rutile NbO2 [P42/mnm] | r2SCAN | interband part of Im ε(ω) at a photon energy of 0.5 eV 7.1 | interband part of Im ε(ω) at a photon energy of 0.75 eV 1.4 | interband part of Im ε(ω) at a photon energy of 1 eV 1.3 | interband part of Im ε(ω) at a photon energy of 1.25 eV 1.9 | interband part of Im ε(ω) at a photon energy of 1.5 eV 1.9 | interband part of Im ε(ω) at a photon energy of 2 eV 1.2
Co1 La1 Y1 [P2$_1$/m] | r2SCAN | interband part of Im ε(ω) at a photon energy of 3 eV 15 | interband part of Im ε(ω) at a photon energy of 5 eV 5.2
Al1 Mg1 Pt2 [Fm$\bar{3}$m] | r2SCAN | interband part of Im ε(ω) at a photon energy of 0.5 eV 29 | interband part of Im ε(ω) at a photon energy of 0.75 eV 9.7 | interband part of Im ε(ω) at a photon energy of 1 eV 4.8 | interband part of Im ε(ω) at a photon energy of 1.25 eV 4.0 | interband part of Im ε(ω) at a photon energy of 1.5 eV 5.5 | interband part of Im ε(ω) at a photon energy of 2 eV 8.0
La2 P2 Pd5 [P4/mmm] | r2SCAN | interband part of Im ε(ω) at a photon energy of 0.5 eV 59 | interband part of Im ε(ω) at a photon energy of 0.75 eV 47 | interband part of Im ε(ω) at a photon energy of 1 eV 27 | interband part of Im ε(ω) at a photon energy of 1.25 eV 24 | interband part of Im ε(ω) at a photon energy of 1.5 eV 20 | interband part of Im ε(ω) at a photon energy of 2 eV 23
Al1 Ca5 Mg2 [Pbam] | r2SCAN | interband part of Im ε(ω) at a photon energy of 0.5 eV 95 | interband part of Im ε(ω) at a photon energy of 0.75 eV 56 | interband part of Im ε(ω) at a photon energy of 1 eV 33 | interband part of Im ε(ω) at a photon energy of 1.25 eV 17 | interband part of Im ε(ω) at a photon energy of 1.5 eV 12 | interband part of Im ε(ω) at a photon energy of 2 eV 7.9
Zr2NbRh5 [Pbam] | r2SCAN | interband part of Im ε(ω) at a photon energy of 0.5 eV 77 | interband part of Im ε(ω) at a photon energy of 0.75 eV 50 | interband part of Im ε(ω) at a photon energy of 1 eV 39 | interband part of Im ε(ω) at a photon energy of 1.25 eV 32 | interband part of Im ε(ω) at a photon energy of 1.5 eV 28 | interband part of Im ε(ω) at a photon energy of 2 eV 25
Al1 Ge8 Y4 [Pmm2] | r2SCAN | interband part of Im ε(ω) at a photon energy of 3 eV 14 | interband part of Im ε(ω) at a photon energy of 5 eV 8.6
ordered CaNiGe$_{0.5}$Si$_{0.5}$ [P4mm] | r2SCAN | interband part of Im ε(ω) at a photon energy of 3 eV 6.8 | interband part of Im ε(ω) at a photon energy of 5 eV 6.3
CaRh2GaGe [I4mm] | r2SCAN | interband part of Im ε(ω) at a photon energy of 0.5 eV 37 | interband part of Im ε(ω) at a photon energy of 0.75 eV 19 | interband part of Im ε(ω) at a photon energy of 1 eV 14 | interband part of Im ε(ω) at a photon energy of 1.25 eV 16 | interband part of Im ε(ω) at a photon energy of 1.5 eV 25 | interband part of Im ε(ω) at a photon energy of 2 eV 17
Au1 Ba2 Pd3 Sn4 [P$\bar{4}$m2] | r2SCAN | interband part of Im ε(ω) at a photon energy of 3 eV 5.2 | interband part of Im ε(ω) at a photon energy of 5 eV 6.4
PdGa4 [P-421c] | r2SCAN | interband part of Im ε(ω) at a photon energy of 0.5 eV 115 | interband part of Im ε(ω) at a photon energy of 0.75 eV 82 | interband part of Im ε(ω) at a photon energy of 1 eV 64 | interband part of Im ε(ω) at a photon energy of 1.25 eV 49 | interband part of Im ε(ω) at a photon energy of 1.5 eV 39 | interband part of Im ε(ω) at a photon energy of 2 eV 29
Ag2 Ni1 O3 [P$\bar{3}$m1] | r2SCAN+U | interband part of Im ε(ω) at a photon energy of 0.5 eV 55 | interband part of Im ε(ω) at a photon energy of 0.75 eV 26 | interband part of Im ε(ω) at a photon energy of 1 eV 14 | interband part of Im ε(ω) at a photon energy of 1.25 eV 8.4 | interband part of Im ε(ω) at a photon energy of 1.5 eV 5.3 | interband part of Im ε(ω) at a photon energy of 2 eV 1.7
Al1 Ni7 [Fm$\bar{3}$m] | r2SCAN | interband part of Im ε(ω) at a photon energy of 0.5 eV 113 | interband part of Im ε(ω) at a photon energy of 0.75 eV 64 | interband part of Im ε(ω) at a photon energy of 1 eV 43 | interband part of Im ε(ω) at a photon energy of 1.25 eV 32 | interband part of Im ε(ω) at a photon energy of 1.5 eV 24 | interband part of Im ε(ω) at a photon energy of 2 eV 17
Mg3Pt3In2 [P63/mcm] | r2SCAN | interband part of Im ε(ω) at a photon energy of 0.5 eV 131 | interband part of Im ε(ω) at a photon energy of 0.75 eV 72 | interband part of Im ε(ω) at a photon energy of 1 eV 44 | interband part of Im ε(ω) at a photon energy of 1.25 eV 36 | interband part of Im ε(ω) at a photon energy of 1.5 eV 23 | interband part of Im ε(ω) at a photon energy of 2 eV 11
Cu1 Ga2 Ni2 [P4/mbm] | r2SCAN | interband part of Im ε(ω) at a photon energy of 0.5 eV 33 | interband part of Im ε(ω) at a photon energy of 0.75 eV 26 | interband part of Im ε(ω) at a photon energy of 1 eV 23 | interband part of Im ε(ω) at a photon energy of 1.25 eV 15 | interband part of Im ε(ω) at a photon energy of 1.5 eV 15 | interband part of Im ε(ω) at a photon energy of 2 eV 16
Ag1 Ca1 Sn3 [Cmmm] | r2SCAN | interband part of Im ε(ω) at a photon energy of 0.5 eV 88 | interband part of Im ε(ω) at a photon energy of 0.75 eV 49 | interband part of Im ε(ω) at a photon energy of 1 eV 25 | interband part of Im ε(ω) at a photon energy of 1.25 eV 22 | interband part of Im ε(ω) at a photon energy of 1.5 eV 24 | interband part of Im ε(ω) at a photon energy of 2 eV 19
Ag1 La2 Si3 Zn4 [P$\bar{4}$m2] | r2SCAN | interband part of Im ε(ω) at a photon energy of 3 eV 18 | interband part of Im ε(ω) at a photon energy of 5 eV 7.7
Al1 Co1 Ga2 [Cmcm] | r2SCAN | interband part of Im ε(ω) at a photon energy of 0.5 eV 37 | interband part of Im ε(ω) at a photon energy of 0.75 eV 38 | interband part of Im ε(ω) at a photon energy of 1 eV 19 | interband part of Im ε(ω) at a photon energy of 1.25 eV 29 | interband part of Im ε(ω) at a photon energy of 1.5 eV 20 | interband part of Im ε(ω) at a photon energy of 2 eV 28
NbV3C2 [Imma] | r2SCAN | interband part of Im ε(ω) at a photon energy of 3 eV 16 | interband part of Im ε(ω) at a photon energy of 5 eV 10
N1 Ni2 W3 [P4$_1$32] | r2SCAN | interband part of Im ε(ω) at a photon energy of 0.5 eV 92 | interband part of Im ε(ω) at a photon energy of 0.75 eV 54 | interband part of Im ε(ω) at a photon energy of 1 eV 50 | interband part of Im ε(ω) at a photon energy of 1.25 eV 42 | interband part of Im ε(ω) at a photon energy of 1.5 eV 39 | interband part of Im ε(ω) at a photon energy of 2 eV 34
Pt1 Rh4 [Immm] | r2SCAN | interband part of Im ε(ω) at a photon energy of 3 eV 15 | interband part of Im ε(ω) at a photon energy of 5 eV 3.9
Cu8AuAl2 [C2/m] | r2SCAN | interband part of Im ε(ω) at a photon energy of 0.5 eV 129 | interband part of Im ε(ω) at a photon energy of 0.75 eV 57 | interband part of Im ε(ω) at a photon energy of 1 eV 23 | interband part of Im ε(ω) at a photon energy of 1.25 eV 12 | interband part of Im ε(ω) at a photon energy of 1.5 eV 8.1 | interband part of Im ε(ω) at a photon energy of 2 eV 5.8
Au1 Cu2 Rh1 [P4/mmm] | r2SCAN | interband part of Im ε(ω) at a photon energy of 3 eV 11 | interband part of Im ε(ω) at a photon energy of 5 eV 5.2
Ga3 Mg1 [Pmm2] | r2SCAN | interband part of Im ε(ω) at a photon energy of 3 eV 7.0 | interband part of Im ε(ω) at a photon energy of 5 eV 1.4
Br7 Cu2 K3 [I4/mmm] | r2SCAN+U+rVV10 | interband part of Im ε(ω) at a photon energy of 3 eV 0.03 | interband part of Im ε(ω) at a photon energy of 5 eV 0.50
SrNiPt2Ga4 [R-3m] | r2SCAN | interband part of Im ε(ω) at a photon energy of 3 eV 8.4 | interband part of Im ε(ω) at a photon energy of 5 eV 6.7
ordered Hf$_{0.5}$Ti$_{0.5}$Al [P4/mmm] | r2SCAN | interband part of Im ε(ω) at a photon energy of 0.5 eV 39 | interband part of Im ε(ω) at a photon energy of 0.75 eV 40 | interband part of Im ε(ω) at a photon energy of 1 eV 23 | interband part of Im ε(ω) at a photon energy of 1.25 eV 19 | interband part of Im ε(ω) at a photon energy of 1.5 eV 17 | interband part of Im ε(ω) at a photon energy of 2 eV 17
scandium disilicide (ScSi$_2$) [Cmcm] | r2SCAN | interband part of Im ε(ω) at a photon energy of 3 eV 17 | interband part of Im ε(ω) at a photon energy of 5 eV 12
Au1 Mg3 [P$\bar{3}$c1] | r2SCAN | interband part of Im ε(ω) at a photon energy of 3 eV 8.9 | interband part of Im ε(ω) at a photon energy of 5 eV 2.1
LaSn3 [P63/mmc] | r2SCAN | interband part of Im ε(ω) at a photon energy of 0.5 eV 77 | interband part of Im ε(ω) at a photon energy of 0.75 eV 51 | interband part of Im ε(ω) at a photon energy of 1 eV 48 | interband part of Im ε(ω) at a photon energy of 1.25 eV 39 | interband part of Im ε(ω) at a photon energy of 1.5 eV 35 | interband part of Im ε(ω) at a photon energy of 2 eV 23
Ni1 Sn1 Tb1 [Pnma] | r2SCAN | interband part of Im ε(ω) at a photon energy of 0.5 eV 34 | interband part of Im ε(ω) at a photon energy of 0.75 eV 19 | interband part of Im ε(ω) at a photon energy of 1 eV 20 | interband part of Im ε(ω) at a photon energy of 1.25 eV 20 | interband part of Im ε(ω) at a photon energy of 1.5 eV 18 | interband part of Im ε(ω) at a photon energy of 2 eV 14
B1 Pd1 Pt2 [Pnma] | r2SCAN | interband part of Im ε(ω) at a photon energy of 3 eV 13 | interband part of Im ε(ω) at a photon energy of 5 eV 6.9